Q: What does AM05 give for CrFe2Ni2Pd (Imm2) (remark: not the ground state; doubtful: it includes the strain energy of another functional's geometry)?
A: The energy of mixing ΔE_mix (reference states: CrPdNi4 and CrPdFe4, both in space group F-43m) is -18.63 meV per atom.